| compound | symmetry | system | functional | remark | result | measured |
|---|---|---|---|---|---|---|
| CuMn₅S₈ | F4̄3m | - | DFT (r2SCAN) | - | elastic tensor component C11 84.3 GPa; elastic tensor component C12 73.4 GPa; elastic tensor component C44 39.1 GPa | - |
| Y₈C₃NSe₄ | R3̄m | - | DFT (r2SCAN) | - | imaginary part of the dielectric constant due to interband transitions at 3 eV 4.5; imaginary part of the dielectric constant due to interband transitions at 5 eV 7.7 | - |
| BaGaAlTe₄ | P4/nbm | - | WC | - | calculated bandgap energy 1.04 eV | - |
| RbYS₂ | R3̄m | Mg_Y | r2SCAN+rVV10 with HSE06 band edges | - | charge-state transition level (1−/0) referenced to the VBM 0.68 eV; charge-state transition level (1−/0) under the CBM 2.59 eV | - |
| 4H-silicon carbide | - | - | DFT (r2SCAN) | - | lattice thermal conductivity along the a axis at 300 K from the Boltzmann transport equation with r2SCAN 429.39 W/mK; b-axis κ_l at T = 300 K obtained by solving the BTE with the r²SCAN functional 429.39 W/mK; lattice thermal conductivity along the c axis at 300 K (BTE, r2SCAN) 341.51 W/mK; phonon mean free path at which the normalized cumulative κ_L reaches 0.5 (BTE with r2SCAN, T = 300 K) 725.4 nm; κ_L (avg., isotopically pure, 300 K, r2SCAN-BTE) 451.23 W/mK; r2SCAN BTE 4ph share of heat-carrying phonon scattering at T = 300 K 1.1 % | thermal conductivity = 4.8 W/(cm K) (4H, single crystal, 5e+15 carriers per cm³, in the basal plane, 298 K, n-type, steady-state temperature difference), thermal conductivity = 324 W/(m K) (4H, single crystal, along c, 300 K, semi-insulating) |
| K₂S (110) (Fm3̄m)/LaAlO₃ (110) (Pm3̄m) | - | - | r2SCAN+rVV10 with HSE06 band edges | - | valence band offset of K₂S with respect to LaAlO₃ 1.34 eV; conduction band offset of K₂S with respect to LaAlO₃ -0.17 eV | - |
| Ti₄Ta₂Mo | P1̄ | - | DFT (r2SCAN) | - | Ti–Mo nearest-neighbor distance 2.63 Å; Ta–Mo nearest-neighbor distance 2.73 Å | - |
| Ba₃GdInS₆ | R3̄c | absolute temperature 600 K | r2SCAN+rVV10 | - | third-order anharmonic force in classically sampled thermal configurations as a percent of the harmonic force 25; % of heat-carrying phonon scattering from 4ph processes 7; Wigner coherence term as a percentage of total κ_L 24 | - |
| ordered AgTe₀.₅S₁.₅ | Cc | holes in the valence band | HSE06 + SOC | - | maximum power factor divided by relaxation time at 300 K 10 ×10¹⁰ W/(m K² s); maximum power factor divided by relaxation time at 600 K 22 ×10¹⁰ W/(m K² s); maximum power factor divided by relaxation time at 900 K 31 ×10¹⁰ W/(m K² s) | - |
| perovskite YTiO₃ | Pnma | - | r2SCAN+rVV10 | - | atomisation energy per atom 7.16 eV/atom | - |
| CoIr | P6̄m2 | - | r2SCAN + SOC | - | orbital moment μ_L of Co for spins parallel to the c axis 0.112 μB | - |
| ordered Sn₀.₈Si₀.₂ | I4₁/a | - | DFT (r2SCAN) | - | formation energy 0.07 eV/atom | - |
| YRh2Sn | I4/mmm | - | DFT (r2SCAN) | - | elastic tensor component C11 209 GPa; elastic tensor component C12 117 GPa; elastic tensor component C13 123 GPa; elastic tensor component C33 195 GPa; elastic tensor component C44 66.9 GPa; elastic tensor component C66 92.8 GPa | - |
| Sc₃HfIn₄ | Pmma | - | DFT (r2SCAN) | - | calculated E_g (with SOC) 0.00 eV | - |
| GaS (gallium(II) sulfide) | C2/m | - | r2SCAN+rVV10 | - | mean net atomic charge of Ga from Bader analysis 0.89 e; mean net atomic charge of S from Bader analysis -0.89 e | - |
| Sr₃SeS₂ | Immm | - | r2SCAN+rVV10 shifted to the HSE06 gap | - | n(0) 2.11; electronic dielectric constant 4.45; real refractive index (589 nm) 2.20; Δn(λ → ∞) 0.001; birefringence Δn at 589 nm 0.002; Abbe number (ν_d) 17 | - |
| anti-bixbyite magnesium nitride | - | Pm_Mg, growth conditions giving the lowest defect formation energy | r2SCAN with HSE06 band edges | further charges may be stable | defect formation energy ΔH_D,q (q = +1, E_F = E_V) -0.58 eV; defect formation energy ΔH_D,q (q = 0, E_F = E_V) 2.14 eV | - |
| LaMnO₃ (lanthanum manganite) | P4/mbm | - | r2SCAN+U | - | Mn–O nearest-neighbor distance 1.98 Å; La–O nearest-neighbor distance 2.53 Å | - |
| MgAsS₃ | C2/m | - | r2SCAN+rVV10 | - | principal EFG component V_zz at the Mg site -0.30 ×10²¹ V/m²; quadrupole asymmetry parameter for magnesium 0.20; magnitude of the Mg quadrupole coupling constant 1.44 MHz; maximum magnesium nuclear quadrupole resonance (NQR) frequency 0.428 MHz; principal EFG component V_zz at the As site -1.40 ×10²¹ V/m²; quadrupole asymmetry parameter for arsenic 0.45 | - |
| orthorhombic perovskite yttrium cobaltite | - | absolute temperature 300 K | r2SCAN+U | - | ω at 50% κ_ph accumulation (100 nm grains) 108 cm⁻¹; ω at 90% κ_ph accumulation (100 nm grains) 299 cm⁻¹ | - |
| Ba2Ag2AsP | P-6m2 | - | hybrid DFT (HSE06) | - | electronic dielectric constant 10.4; refractive index n 3.22; double refraction 0.635; below-bandgap Fresnel reflectance 0.277; electronic polarizability 28.8 Å³ per formula unit | - |
| Mg₂Ge₃O₈ | C2/m | - | hybrid DFT (HSE06) | - | calculated smallest direct band-gap energy E_g,dir 5.55 eV | - |
| LaAgSi | I4₁md | biaxial ε_∥ = -2.4%, (001) plane | DFT-PBEsol | - | minimum optical phonon frequency ω_min at the Γ point (imaginary modes negative) 79.56 cm⁻¹ | - |
| Ti2NbAlB8 | P6/mmm | - | DFT (r2SCAN) | - | formation energy -0.74 eV/atom | - |